Computed values

According to HSE06, the Ti$_{\mathrm{Si}}$-B$_{\mathrm{Si}}$ complex in β-Si$_{3}$N$_{4}$ has an ε(0/-) − E$_{v}$ of 0.79 eV, an E$_{c}$ − ε(0/-) of 4.99 eV, an ε(-/2-) − E$_{v}$ of 4.08 eV and an E$_{c}$ − ε(-/2-) of 1.69 eV. According to r2SCAN+rVV10 with HSE06 band edges, rutile-type iridium oxide (110) on a tetragonal CdZnTe$_{2}$(001) [zincblende (100)] substrate (remark: this method failed a lab check: a barrier's change between two metals on one substrate) has a barrier height Φ$_{Bn}$ of 0.185 eV and a barrier height Φ$_{Bp}$ of 1.34 eV. At the r2SCAN+U+rVV10 level, CsCu$_{2}$TcCl$_{8}$ in C2/m shows a ΔE$_{hull}$ of 93 meV per atom and a density ρ of 3.45 g/cm3. At the r2SCAN level, NH$_{4}$NaLi$_{2}$Lu$_{3}$Be$_{2}$F$_{17}$ in P31c shows a magnetic moment of 0.00 μ_B/atom. According to PET-OMat-S (machine-learned potential), La$_{4}$Y$_{6}$PdPt$_{3}$ in P1 has a polycrystalline transverse sound velocity of 1.769 km s⁻¹ and a θ$_{D}$ from the mean sound velocity of 192.2 K. According to HSE06, HgIn$_{6}$Te$_{4}$ in P$\bar{1}$ has a theoretical VBM–CBM gap of 0.00 eV. According to r2SCAN, a random alloy of Mn0.25Rh0.75Sn2 in I4/mcm has a formation energy of -0.26 eV/atom. At the r2SCAN + spin-orbit coupling level, Ra$_{2}$MgAs$_{2}$ in Ibam shows a SOC-induced valence-band spin splitting of 0.00 meV, a VB spin-splitting coefficient α of 0.00 eV Å, a conduction-band spin splitting of 0.00 meV and a CB spin-splitting coefficient α of 0.00 eV Å. According to OFR2, WV2C in Cmcm (+2% uniaxial strain along [100]) has a theoretical VBM–CBM gap of 0.00 eV. At the r2SCAN level, AgPd$_{3}$S$_{4}$ in P4$_{2}$/m shows an interband ε$_{2}$ at 0.5 eV of 11, an interband ε$_{2}$ at 0.75 eV of 16, an interband ε$_{2}$ at 1 eV of 13, an interband ε$_{2}$ at 1.25 eV of 11, an interband ε$_{2}$ at 1.5 eV of 11 and an interband ε$_{2}$ at 2 eV of 13. At the r2SCAN level, PrRuGe in P4/nmm shows a density ρ of 8.09 g/cm3, a ΔE vs. competing phases of -33 meV per atom and a DOS at the Fermi level of 0.73 per eV per atom. At the r2SCAN level, CaScGe$_{2}$ in Amm2 shows an elastic tensor component C$_{11}$ of 149 GPa, an elastic tensor component C$_{12}$ of 47.9 GPa, an elastic tensor component C$_{13}$ of 23.6 GPa, an elastic tensor component C$_{22}$ of 135 GPa, an elastic tensor component C$_{23}$ of 39.0 GPa and an elastic tensor component C$_{33}$ of 122 GPa.